Simulation summary

r2SCAN+U predicts that RbCaUI6 (P-31c) has a net moment of 0.33 μB/atom.
r2SCAN gives rhombohedral AuInS₂ (R3̄m) (T = 600 K) a lattice thermal conductivity (a) of 3.2 W/(m K), a lattice thermal conductivity (b) of 3.2 W/(m K) and a lattice thermal conductivity (c) of 7.3 W/(m K).
the study of a defect (r2SCAN, against HSE06's band edges, with one trapped carrier's self-interaction removed) predicts that a Na interstitial defect in α-ZrW₂O₈ has a defect's formation energy in mid-gap, under the growth that favours it of -0.18 eV and an interstitial's formation energy in mid-gap, from its element of -2.87 eV.
r2SCAN gives orthorhombic Mn₂Fe₃Ga₃ (Pmmm) a shear modulus of 56.9 GPa, a Young's modulus of 146 GPa, a Poisson ratio of 0.29, a density of 7.80 g/cm³, a hydrostatic bulk modulus of 114 GPa and a universal anisotropy index of 3.2.
r2SCAN predicts that Ca2ReN3 (C2/c) has a field gradient Vzz (Re) of -20.8 ×10²¹ V/m², a field gradient's asymmetry (Re) of 0.98, a quadrupole coupling size (Re) of 974 MHz and a highest NQR line (Re) of 258 MHz.
r2SCAN+U gives monoclinic BaCa₂CoF₈ (P2/m) a mean Bader basin volume (Ba) of 22.4 Å³, a mean Bader basin volume (Ca) of 11.8 Å³, a mean Bader basin volume (Co) of 10.1 Å³ and a mean Bader basin volume (F) of 14.3 Å³.
r2SCAN gives triclinic Zr₃(AsO₄)₄(O₂)₂ (P1̄) an electron mass (along a) of 37 m_e.
r2SCAN with HSE06 band edges predicts that interstitial Be in Be2C (Fm-3m) (in the growth that favours it most) (remark: further charges may be stable) has a formation energy with Fermi level in mid gap of 4.48 eV.
r2SCAN gives cubic Y₄Ir₇Si₆ (Im3̄m) a bulk modulus of 175 GPa.
r2SCAN gives orthorhombic CaAg₅Zn₂ (Immm) an energy of formation of -0.10 eV/atom.
the study of doping limits (r2SCAN, against HSE06's band edges) predicts that trigonal MgCd₄S₅ (P3m1) has a n-type doping limit below the conduction-band bottom of -0.67 eV and a p-type doping limit above the valence-band top of -0.02 eV.
HSE06 predicts that SeO2 (P42/mbc) has a calculated band gap of 5.14 eV.
r2SCAN gives Na2RhH5 (Pnma) an energy above hull of 3 meV/atom, a cohesive energy of 2.77 eV/atom and a density of 3.16 g/cm³.
r2SCAN+rVV10 gives Cs2GeCl4 (I4/mmm) a quadrupole coupling size (Ge) of 0.129 MHz and a highest NQR line (Ge) of 0.021 MHz.
r2SCAN + SOC gives conduction-band electrons in monoclinic InSeS (P2₁/c) a highest power factor over relaxation time (300 K) of 7.8 ×10¹⁰ W/(m K² s), a highest power factor over relaxation time (600 K) of 18 ×10¹⁰ W/(m K² s) and a highest power factor over relaxation time (900 K) of 24 ×10¹⁰ W/(m K² s).
r2SCAN with HSE06 band edges gives a Sm substitutional on Zn in tetragonal BeZnGe₂As₄ (I4̄2m) (remark: 4f levels left out) a transition level above valence band (+1/0) of 0.45 eV and a transition level below conduction band (+1/0) of 0.01 eV.
r2SCAN+rVV10 gives the orthorhombic Hf₃AlN(001)/cubic CdSe(110) interface (remark: this method failed a lab check: work of separation) a work of separation of 1.83 J/m².
HSE06 + SOC gives orthorhombic InSiP₃ (Pnma) a undoped conductivity over relaxation time (a, 300 K) of 0.00016 ×10¹⁸ per Ω m s, a undoped conductivity over relaxation time (a, 600 K) of 0.059 ×10¹⁸ per Ω m s, a undoped conductivity over relaxation time (a, 900 K) of 0.54 ×10¹⁸ per Ω m s, a undoped conductivity over relaxation time (b, 300 K) of 7.8e-05 ×10¹⁸ per Ω m s, a undoped conductivity over relaxation time (b, 600 K) of 0.029 ×10¹⁸ per Ω m s and a undoped conductivity over relaxation time (b, 900 K) of 0.28 ×10¹⁸ per Ω m s.
r2SCAN gives orthorhombic CaIrPtSiGe (Pmm2) (superlattice, 1/1 stacking) an energy of formation of -0.91 eV/atom.
r2SCAN + SOC predicts that orthorhombic Sr₂CaAs₂ (Ibam) has a undoped conductivity over relaxation time (900 K) of 0.00059 ×10¹⁸ per Ω m s.
an estimate of Ce³⁺'s light (r2SCAN+U ΔSCF and a learned potential's force constants, scaled to measurement) gives rhombohedral LaLu(BO₃)₂ (R3̄) an estimated energy of Ce³⁺'s 5d-4f emission of 3.59 eV.
SG4 gives 4H-Ge (P6₃/mmc) (under uniaxial strain of -1.6% in the [112̄0] direction) a lowest optical phonon at the zone centre (negative if imaginary) of 42.57 cm⁻¹.
r2SCAN gives CoRuIr2 (P4/mmm) a log moment slope with log volume of 1.84 and a hydrostatic bulk modulus of 309 GPa.
r2SCAN + SOC gives hexagonal La₃BeCrS₇ (P6₃) a magnetic anisotropy constant of -0.040 MJ/m³ and a magnetic anisotropy energy of -0.067 meV per magnetic atom.